Ag$_{5}$Au (Amm2) by r²SCAN (remark: metallic, and in good metals electrons carry most of the heat) => B/G 3.81, longitudinal acoustic velocity 3.56 km/s, speed of sound (transverse waves) 1.57 km/s, mean sound velocity v$_{m}$ 1.77 km/s, Debye temperature 204 K, minimal lattice thermal conductivity (k$_{min}$) 0.56 W/m-K
Na5GeP3 (P21/c) by r²SCAN => B/G 1.79, longitudinal acoustic velocity 4.87 km/s, speed of sound (transverse waves) 2.75 km/s, mean sound velocity v$_{m}$ 3.06 km/s, Debye temperature 328 K, minimal lattice thermal conductivity (k$_{min}$) 0.75 W/m-K
ZrTi$_{3}$In$_{2}$N$_{2}$ (P3m1) by r²SCAN (remark: metallic, and in good metals electrons carry most of the heat) => B/G 1.53, longitudinal acoustic velocity 6.40 km/s, speed of sound (transverse waves) 3.79 km/s, mean sound velocity v$_{m}$ 4.20 km/s, Debye temperature 505 K, minimal lattice thermal conductivity (k$_{min}$) 1.3 W/m-K
YRuAl$_{11}$ (C2/m) by r²SCAN (remark: metallic, and in good metals electrons carry most of the heat) => B/G 1.99, longitudinal acoustic velocity 6.77 km/s, speed of sound (transverse waves) 3.71 km/s, mean sound velocity v$_{m}$ 4.14 km/s, Debye temperature 484 K, minimal lattice thermal conductivity (k$_{min}$) 1.2 W/m-K
LaMgIn$_{5}$ (P4/mmm) by r²SCAN (remark: metallic, and in good metals electrons carry most of the heat) => B/G 2.00, longitudinal acoustic velocity 3.48 km/s, speed of sound (transverse waves) 1.91 km/s, mean sound velocity v$_{m}$ 2.13 km/s, Debye temperature 211 K, minimal lattice thermal conductivity (k$_{min}$) 0.45 W/m-K
ZrNb$_{2}$As (Cmcm) by r²SCAN (remark: metallic, and in good metals electrons carry most of the heat) => B/G 1.91, longitudinal acoustic velocity 5.94 km/s, speed of sound (transverse waves) 3.30 km/s, mean sound velocity v$_{m}$ 3.67 km/s, Debye temperature 412 K, minimal lattice thermal conductivity (k$_{min}$) 0.99 W/m-K
FeCoP (Pnma) by r²SCAN (remark: metallic, and in good metals electrons carry most of the heat) => B/G 1.79, longitudinal acoustic velocity 6.68 km/s, speed of sound (transverse waves) 3.78 km/s, mean sound velocity v$_{m}$ 4.20 km/s, Debye temperature 566 K, minimal lattice thermal conductivity (k$_{min}$) 1.6 W/m-K
Cs$_{2}$TiO(P$_{2}$O$_{7}$) (P2$_{1}$2$_{1}$2$_{1}$) by r²SCAN => B/G 1.81, longitudinal acoustic velocity 3.77 km/s, speed of sound (transverse waves) 2.13 km/s, mean sound velocity v$_{m}$ 2.37 km/s, Debye temperature 269 K, minimal lattice thermal conductivity (k$_{min}$) 0.65 W/m-K
Ti$_{2}$MnGa (P4/mmm) by r²SCAN (remark: metallic, and in good metals electrons carry most of the heat) => B/G 2.41, longitudinal acoustic velocity 5.23 km/s, speed of sound (transverse waves) 2.70 km/s, mean sound velocity v$_{m}$ 3.03 km/s, Debye temperature 360 K, minimal lattice thermal conductivity (k$_{min}$) 0.95 W/m-K
BaLaCuSe$_{3}$ (Pnma) by r²SCAN+rVV10 => B/G 1.83, longitudinal acoustic velocity 3.70 km/s, speed of sound (transverse waves) 2.08 km/s, mean sound velocity v$_{m}$ 2.32 km/s, Debye temperature 228 K, minimal lattice thermal conductivity (k$_{min}$) 0.48 W/m-K
Sc2AlF9 (P-3m1) by r²SCAN => B/G 2.11, longitudinal acoustic velocity 8.08 km/s, speed of sound (transverse waves) 4.35 km/s, mean sound velocity v$_{m}$ 4.86 km/s, Debye temperature 591 K, minimal lattice thermal conductivity (k$_{min}$) 1.6 W/m-K
calcium metavanadate (C2/m) by r²SCAN => B/G 1.43, longitudinal acoustic velocity 5.80 km/s, speed of sound (transverse waves) 3.49 km/s, mean sound velocity v$_{m}$ 3.86 km/s, Debye temperature 498 K, minimal lattice thermal conductivity (k$_{min}$) 1.3 W/m-K